Within GFN1-xTB (tight binding), Pb$_3$ZnSeTe$_3$ in Amm2, No. 38 (remark: doubtful: it relaxed to a cell whose proportions differ from the given one's by over 8%) is found to have a conventional cell volume of 459.0 Å³, a number of atoms in the cell of 16 and a volume per atom of 28.69 Å³.

Within r2SCAN-L, hexagonal FeGe in P6/mmm is found to have a unit cell volume (6 atoms) of 85.47 Å³ and a volume per atom of 14.24 Å³.

Within PET-OMAD-S (machine-learned potential), Al$_2$NP in P3m1, No. 156 is found to have a conventional cell volume (Z = 3) of 179.2 Å³.

TiSiO$_4$ in P2/c, No. 13 was studied in MS2, where its volume of the conventional unit cell (Z = 2) equals 119.3 Å³ and its volume per atom equals 9.944 Å³.

Hf$_3$ZrIr$_4$Ni$_4$ in Cm, No. 8 was studied in PET-OMat-S (machine-learned potential), where its unit cell volume equals 381.0 Å³, its number of formula units Z equals 2 and its volume per atom equals 15.88 Å³.

PaCl$_5$ in C2/c, No. 15 was studied in r2SCAN+rVV10, where its volume of the conventional unit cell equals 717.1 Å³, its number of atoms in the cell equals 24 and its volume per atom equals 29.88 Å³.

V$_5$Ru$_3$ in P4/mmm, No. 123 was studied in PET-OMat-S (machine-learned potential), where its cell volume V equals 107.7 Å³ and its number of atoms in the cell equals 8.

LaVO$_4$ in Pban, No. 50 was studied in DFT (PBEsol), where its volume of the conventional unit cell equals 156.9 Å³ and its number of atoms in the cell equals 12.

ScFBrI in R3m was studied in rVV10, where its unit cell volume (hexagonal axes, Z = 3) equals 282.6 Å³.

Within DFT (r2SCAN), LaAcO$_2$Te in I4mm, No. 107 is found to have a volume of the unit cell (Z = 2) of 235.8 Å³.

CoNi$_2$Cl$_5$Br in Cm, No. 8 was studied in rev-vdW-DF2, where its unit cell volume (18 atoms) equals 366.2 Å³.

LiSbS in P4/nmm, No. 129 was studied in HSEsol, where its unit cell volume (Z = 2) equals 133.4 Å³.